At the HSE06 hybrid DFT level, holes trapped by the film itself in Ge20As30Se50 glass (at.%) (mean across sites) (remark: this method missed its lab check; a learned potential made the glass; often inside a band) shows a vertical charge transition level above the VBM, charge +1 to +2 of -0.18 eV and a vertical transition level (+1 → +2), depth below the conduction band minimum of 1.85 eV.
At the r2SCAN meta-GGA level, TiTa2Mn3 in P4/mmm shows a net magnetization of 0.09 μB/atom.
According to r2SCAN meta-GGA, MgB4O7 in Cmcm has an rms displacement u_rms of O along [100] at T = 298 K of 0.060 angstrom, a root mean square displacement (RMSD) of O along the crystallographic b axis at 298 K of 0.060 angstrom and a root-mean-square displacement of oxygen along the c axis at 298 K of 0.058 angstrom.
According to r2SCAN+DMFT at 600 K with a fixed double counting, MnCo2Sn3 in #65 has a smaller of the magnetic-ion shares of the valence and conduction band edge states in DMFT, taken as 0 when no gap exists or a wide band sets it of 0.00 %.
At the r2SCAN meta-GGA level, monoclinic Sc2O3 (for T = 300 K) shows a median mean free path Λ of thermal energy carriers of 15 nm, a median phonon group velocity (heat-carrying modes) of 4.4 km s⁻¹ and a median relaxation time of heat-carrying phonons of 3.2 ps.
According to r2SCAN meta-GGA, La2CoRuSi2 in #115 has an enthalpy of formation of -0.74 eV atom⁻¹.
At the r2SCAN+rVV10 level, HgIn2Bi in #225 shows a Fermi-level DOS including spin-orbit effects of 0.34 per eV per atom.
According to r2SCAN+rVV10, orthorhombic MoO3 (100) on zinc-blende BN (110) has a work of separation of 0.530 J/m², a closest atomic contact across the interface of 1.56 angstrom and an interfacial dipole shift of -0.224 eV.
According to r2SCAN+rVV10, (Ta2O5)0.579(SiO2)0.347(La2O3)0.074 glass (remark: a learned potential made the glass) has a dens. of 6.421 g/cm^3, an E of 82.298 GPa, an average cation coordination number of 5.363, an average bond length of 1.967 angstrom and an energy of formation of -3.079 eV atom⁻¹.
According to r2SCAN+rVV10, an isolated Al impurity in Cu2HgSnTe4 in #121 (remark: it replaces Sn; with a chemical potential of -0.5 eV for the replaced atom) has a solution energy E_sol (elemental solute reference) of -1.30 eV.
At the r2SCAN meta-GGA level, the (001) surface of HfPo in Fm-3m (8.9 Å film) shows a surface energy of 0.23 J/m².
At the r2SCAN meta-GGA level, Zr5GaBi3 in #193 shows a Fermi-level DOS projected onto Zr 4d orbitals (per eV per Zr atom) of 0.59, a Fermi-level DOS projected onto Ga 4s orbitals (per eV per Ga atom) of 0.015, a Fermi-level DOS projected onto Ga 4p orbitals (per eV per Ga atom) of 0.11, a Fermi-level DOS projected onto Bi 6s orbitals (per eV per Bi atom) of 0.014 and a Fermi-level DOS projected onto Bi 6p orbitals (per eV per Bi atom) of 0.085.
At the r2SCAN+rVV10 level, C16H11BrO2 in #2 shows a ⟨q_Bader⟩(C) of 0.11 e, a ⟨q_Bader⟩(H) of 0.07 e, a ⟨q_Bader⟩(O) of -1.20 e and a ⟨q_Bader⟩(Br) of -0.10 e.
According to PBE0, C on O's site next to C on O's site in alpha-Al2O3 in R-3c (remark: C_O–C_O(+4) may not be converged; the host may rearrange around C_O–C_O(+4); a level of C_O–C_O may be missing) has a (+4/+2) thermodynamic transition level above the valence band edge of 1.95 eV.
According to DFT (PBEsol), Zr4Pt2NiPd in #6 has an average volume per atom of 18.1 Å^3/atom.
At the r2SCAN meta-GGA level, Sc3Pd2In in #123 shows a ρλ along the worst axis of 13.7 ×10⁻¹⁶ Ω m².